MACE-MPA-0 (machine-learned potential) predicts that BaCa2MgSr2 [I-4m2] has a volume of 46.0 Å³ per atom.
DFT-r2SCAN predicts that Ga3Ir2Sc [Cmcm] has an electrons per atom (filled shells, Sc 3d) of 1.7, a band centre from the Fermi level (filled shells, Sc 3d) of -2.38 eV, an electrons per atom (filled shells, Ir 5d) of 8.1, a band centre from the Fermi level (filled shells, Ir 5d) of -3.23 eV, an electrons per atom (filled shells, Ga 4s) of 1.1 and a band centre from the Fermi level (filled shells, Ga 4s) of -7.33 eV.